AgGaSnS₄ [I4̄, no. 82] by PBEsol => hole conductivity effective mass (directional harmonic mean) 0.411 m0, arithmetic mean of the Voigt and Reuss shear moduli 17.21 GPa, E_VRH 44.14 GPa, C11 47.10 GPa, C12 20.39 GPa
Mn2Ti2O5Br2 [I4/mmm] by r2SCAN+U+rVV10 => effective mass of electrons in the (001) plane 0.68 m0
YAgOSe [P4/nmm, no. 129] by r2SCAN => frequency of the strongest IR mode 356 cm-1, integrated intensity of the strongest infrared absorption band 1439 km/mol, total IR intensity 2723 km/mol, largest ωLO among the polar modes 562 cm-1
CsRbV2N4 [F-43m] by rSCAN => calculated band-gap energy 0.78 eV
Rb2CuTaSe4 [Fddd] by r2SCAN+rVV10 shifted to the HSE06 gap => refractive index in the long-wavelength limit 2.24, clamped-ion dielectric permittivity ε(∞) 5.01, n(589 nm) 2.40, birefringence Δn at long wavelengths 0.178, birefringence at 589 nm 0.232, constringence 9.3
La2CuIn7 [P4mm] by r2SCAN => mean net atomic charge of La from Bader analysis 1.44 e, mean net atomic charge of Cu from Bader analysis -0.52 e, mean net atomic charge of In from Bader analysis -0.34 e
SbSeO [I4/mmm, no. 139] by LDA (remark: doubtful: it includes the strain energy of another functional's geometry) => ΔEf -0.82 eV per atom
Zr4IrGa [P4/mcc] by r2SCAN => mean net atomic charge of Zr from Bader analysis 0.97 e, mean net atomic charge of Ir from Bader analysis -2.26 e, mean net atomic charge of Ga from Bader analysis -1.60 e
C₄H₉NO₄Te [Pc, no. 7] by HSE06+D3 => ρ 2.199 g/cm^3, average distance from each atom to its closest neighbor 1.162 angstrom, a 7.654 angstrom, cell length b 4.962 angstrom, lattice parameter c 11.67 angstrom, conventional unit cell angle β 116.4 degrees
La₃CSb [P6₃/mmc, no. 194] by r2SCAN+rVV10 => bare intraband plasma frequency ħω_p 2.58 eV, minimum Drude plasma frequency over polarization directions 2.46 eV, ħω of the lowest plasmon 11.77 eV, solar absorptance αs (opaque) 56 %, daylight transmittance of a 10 nm film 36 %, width of the energy range where the principal components of Re ε differ in sign 0.00 eV
KBaAmWO₆ [F4̄3m, no. 216] by r2SCAN => calculated minimum direct band gap 0.67 eV, calculated band-gap energy (incl. SOC) 0.20 eV
cubic BP (110)/trigonal SrMg₂As₂ (101̄1) heterostructure by r2SCAN+rVV10 with HSE06 band edges => VBM of BP relative to SrMg₂As₂ -0.940 eV, CBM of BP relative to SrMg₂As₂ -0.848 eV
Bi₄GeS₇ [P3̄m1, no. 164], neutral S-site vacancy (V_S) by HSE06+D3 => M_tot(with vacancy) − M_tot(pristine) 0.00 μB
BaCuZnGa [R3m, no. 160] by r2SCAN => interband contribution to ε2 at 3 eV 7.7, interband contribution to ε2 at 5 eV 5.0
YPdAs [Pnma, no. 62], T = 300 K by r2SCAN => third- to second-order force ratio F3/F2 in percent at classical thermal displacements 18, % of heat-carrying phonon scattering from 4ph processes 12, Wigner coherence term as a percentage of total κL 7
MgPbSn₂Te₄ [P2/m, no. 10] by r2SCAN => ΔEf -0.47 eV per atom
Na₂CdCl₄ [Pbam, no. 55], (110) surface, Na termination above Cl by r2SCAN => occupied surface-state level above the bulk VBM 0.35 eV, mean tensile surface stress (τ11 + τ22)/2 -0.3 N/m
In₂S₃ [P6₁, no. 169] by r2SCAN+rVV10 => electron effective mass 0.24 m0
MgGaAlSe₄ [I4̄, no. 82] by r2SCAN+rVV10 => ∂Eg/∂p 87.2 meV/GPa, calculated dE_g/d ln V -3.54 eV, calculated direct-gap volume deformation potential aV -3.23 eV, inverse volume compressibility 40.6 GPa
Ti₅Ir₆Al [Immm, no. 71] by r2SCAN => mean net atomic charge of Ti from Bader analysis 1.54 e, mean net atomic charge of Ir from Bader analysis -1.65 e, mean net atomic charge of Al from Bader analysis 2.17 e
MgCuP [P4/nmm] by PBEsol => volume per atom 14.8 Å^3/atom
AuIn₃As₂Te₂ [P4̄2m, no. 111] by r2SCAN => ΔEf -0.35 eV per atom
NiRh₃Ga₄ [Fmmm, no. 69] by r2SCAN => g(EF) 0.37 per eV per atom
BaLaMn₂Se₅ [P4/mmm, no. 123] by r2SCAN+rVV10 => interband contribution to ε2 at 0.5 eV 0.16, interband contribution to ε2 at 0.75 eV 0.80, interband contribution to ε2 at 1 eV 0.71, interband contribution to ε2 at 1.25 eV 0.65, interband contribution to ε2 at 1.5 eV 1.0, interband contribution to ε2 at 2 eV 2.2